When Ac2MgFeO6 in C2/m is calculated with r2SCAN+U, the local magnetic moment on Fe is 3.33 μB.

We ran DFT-r2SCAN on hexagonal Ga6Ni4Ba in P-6m2, hexagonal and found that its mean net atomic charge of Ba from Bader analysis is 1.15 e, its mean net atomic charge of Ni from Bader analysis is -0.49 e and its mean net atomic charge of Ga from Bader analysis is 0.13 e.

We ran DFT-HSE06 on an Ag self-interstitial (Ag_i) in alpha-magnesium silver antimonide and found that its (1+/0) CTL above the VBM is 0.30 eV and its (1+/0) CTL below the CBM is 0.00 eV.

When hexagonal tin(IV) selenide in P63/mmc, hexagonal is calculated with DFT-HSE06 (remark: doubtful: it includes the strain energy of another functional's geometry), the E_f is -0.08 eV per atom. In the lab, SnSe2 (P-3m1) shows a formation enthalpy of -124.7 kJ/mol (298 K).

We ran DFT-r2SCAN on trigonal GaVTiC in P-3m1, trigonal and found that its crystal density is 5.92 g cm⁻³, its signed distance to the hull of all other phases (positive above) is 9 meV/atom, its crystal binding energy relative to isolated atoms is 5.66 eV per atom and its Fermi-level density of states is 0.34 per eV per atom.

When monoclinic TlH4Cl in C2/m, monoclinic is calculated with r2SCAN+rVV10, the volume per atom is 16.6 Å³/atom.

When holes in Hf2ZrSe6 in C2/m is calculated with r2SCAN + spin-orbit coupling (remark: The undoped crystal's own electrons and holes change the coefficient by 10 μV/K or more up to 10¹⁸ per cm³ at 600 K and up to 10¹⁹ at 900 K, and the second set's often at heavier doping and lower temperature too. Those values hang on the gap, and on giving electrons and holes the same relaxation time. r2SCAN usually makes a gap too narrow. HSE06 gives these bands a gap of 0.77 eV), the (S²σ/τ)_max at room temperature is 6.4 ×10¹⁰ W/(m K² s), the (S²σ/τ)_max at T = 600 K is 20 ×10¹⁰ W/(m K² s) and the (S²σ/τ)_max at T = 900 K is 34 ×10¹⁰ W/(m K² s).

When a random alloy of AlP0.246As0.754 in F-43m is calculated with DFT-HSE06, the calculated energy band gap is 2.10 eV.

When orthorhombic Sr10Si10O in Immm, orthorhombic is calculated with DFT-r2SCAN, the electron-phonon interaction constant λel-ph is 1.30, the relative contribution of the three lowest phonon branches to λ is 62 %, the SC transition temperature (Tc) is 8.7 K, the superconducting critical temperature Tc (anisotropic calculation) is 9.4 K, the Tc^McMillan is 8.6 K and the critical temperature Tc estimated with the Allen–Dynes equation is 9.4 K.

We ran SevenNet-0 (machine-learned potential) on InGa5P5Sb in P3m1 (-1.2% biaxial strain in the (0001) plane) and found that its lowest optical phonon frequency at Γ (imaginary shown as negative) is 29.86 cm⁻¹.

We ran DFT (LDA) on trigonal NbHfLaO6 in P312, trigonal and found that its electron band mass is 1.68 m₀.

We ran DFT-r2SCAN on Ta8Rh in I4/mmm and found that its median phonon energy weighted by contribution to the resistivity at 77 K is 14 meV.